Simulation summary

With PET-OMat-S (machine-learned potential), we obtain for NbV<sub>3</sub> (Cmcm, #63) a ΔE<sub>f</sub> of 0.05 eV per atom.
With TM, we obtain for GeBi<sub>2</sub>S<sub>2</sub>Te<sub>2</sub> (Pmm2, #25) (remark: doubtful: it includes the strain energy of another functional's geometry) a ΔE<sub>f</sub> of -0.15 eV per atom.